crystal	space group	case	functional	result
Ru2Ti	Cmcm	-	PBEsol	calculated density 9.835 g/cc; avg. NN distance r_NN 2.598 Å; a 8.479 Å; lattice parameter b 4.568 Å; c-axis lattice parameter 4.359 Å; ⟨d⟩ from the Ru site to its 12 NNs 2.711 Å
Dy2O2(CN2)	P-3m1	holes	r2SCAN + spin-orbit coupling	highest power factor normalised by the relaxation time at 300 K 17 ×10¹⁰ W/(m K² s); highest power factor normalised by the relaxation time at 600 K 38 ×10¹⁰ W/(m K² s); highest power factor normalised by the relaxation time at 900 K 52 ×10¹⁰ W/(m K² s)
InN6Sc2Y3	P2/m	neutral Sc_{Y} (site 1 of 2), supercell of 24 atoms	HSE06	mean radial shift ⟨Δr⟩ of the defect's first neighbours (negative if inward) -0.060 Å; largest displacement magnitude among host-lattice atoms 0.085 Å
Sc2Ni2Rh4B	I4/mmm	-	r2SCAN	spectral reflectance R(λ) at 450 nm 56 %; spectral reflectance R(λ) at 550 nm 56 %; spectral reflectance R(λ) at 633 nm 55 %; spectral reflectance R(λ) at 650 nm 56 %
AgF3Mg	Pnma	-	r2SCAN	m_h* along c 6.5 m_0; hole eff. mass (b direction) 13 m_0; effective mass of holes in the a direction 17 m_0
HfSrTe3	C2/m	-	HSE06	calculated band-gap energy 1.32 eV
CaHf2O6Sr	Imm2	conduction-band electrons	r2SCAN + spin-orbit coupling	absolute Seebeck coefficient S(T = 600 K) at doping level N = 1e+18 cm⁻³ -557 μV K⁻¹; absolute Seebeck coefficient S(T = 600 K) at doping level N = 1e+19 cm⁻³ -360 μV K⁻¹; absolute Seebeck coefficient S(T = 600 K) at doping level N = 1e+20 cm⁻³ -176 μV K⁻¹; absolute Seebeck coefficient S(T = 600 K) at doping level N = 1e+21 cm⁻³ -72 μV K⁻¹
CuHf3Ni2Zn3	P-62m	-	r2SCAN	spectral reflectance R(λ) at 450 nm 56 %; spectral reflectance R(λ) at 550 nm 57 %; spectral reflectance R(λ) at 633 nm 56 %; spectral reflectance R(λ) at 650 nm 54 %